Computed values

Compound & Space group & Theory & Result \\
\hline
CrB-type vanadium monoboride & - & SCAN+rVV10 & unit cell volume 71.29 Å³; number of formula units Z 4; volume per atom 8.911 Å³ \\
Rb$_2$Cr$_2$Sb$_2$O$_7$ & #12 & PBE+U & unit cell volume (Z = 2) 538.2 Å³; volume per atom 20.70 Å³ \\
Ba$_3$InSn$_2$O$_9$ & #164 & DFT-r2SCAN & unit cell volume 218.2 Å³; number of atoms in the cell 15 \\
Na2TlPSe4 & I-42m & DFT-r2SCAN & unit cell volume 454.1 Å³; number of formula units Z 2; volume per atom 28.38 Å³ \\
Mn2RuInN & P4/mmm & DFT-PBEsol & unit cell volume 60.12 Å³; number of atoms in the cell 5 \\
MgCdSe2 & I-42d & BLYP & unit cell volume 469.7 Å³; number of formula units Z 4 \\
NaLi$_2$MoO$_3$F$_3$ & #146 & DFT-PBEsol & unit cell volume (hexagonal axes, 30 atoms) 336.6 Å³; volume per atom 11.22 Å³ \\
PdNi2Cd & P4/mmm & DFT-PBEsol & unit cell volume 54.03 Å³; number of formula units Z 1 \\